MACE-MPA-0 (machine-learned potential) run on Ti3Co6Ni2Pt (C2/m) finished: shear sound speed (polycrystalline) = 3.513 km/s, elastic-constant Debye temperature TD = 505.9 K
r2SCAN meta-GGA run on Ce2Ni2Sn (Immm) finished: ρ = 8.12 g/cc
HSE06 hybrid DFT run on F6K2NiRh (I4/mmm) finished: calculated bandgap = 2.88 eV
BEEF-vdW run on Mg2Pb (Fm-3m) finished: longitudinal velocity of sound = 3.49 km/s, shear sound velocity = 2.07 km/s, T_Debye = 222 K [measured: Debye temperature = 274 K]